Computed values

GGA-PBE predicts that InN has a unit cell volume (Z = 2) of 64.26 Å³. GGA-PBEsol predicts that CuNb2Ge (No. 123) has a cell volume (4 atoms) of 60.95 Å³ and a volume per atom of 15.24 Å³. PET-OMAD-S (machine-learned potential) predicts that Sc4SnGeSe2 (P2/m) has a conventional cell volume of 168.6 Å³ and a number of formula units Z of 1. r2SCAN meta-GGA predicts that CsTa14W2Si16N40 (C2) has a volume of the conventional unit cell of 1897 Å³, a number of formula units Z of 2 and a volume per atom of 12.99 Å³. GGA-PBEsol predicts that GaIn3PSb3 (No. 25) has a unit cell volume (8 atoms) of 245.0 Å³ and a volume per atom of 30.62 Å³. PET-MAD-S 1.6+D3(BJ) (machine-learned potential) predicts that MgAt2 (P42/nmc) has a unit cell volume (6 atoms) of 252.2 Å³ and a volume per atom of 42.04 Å³. GGA-PBEsol gives Pb2Si3C2Ge3 (No. 160) a conventional cell volume (hexagonal axes) of 578.5 Å³ and a number of formula units Z of 3. HSEsol predicts that NiLaO3 (No. 74) has a unit cell volume of 213.7 Å³ and a number of atoms in the cell of 20.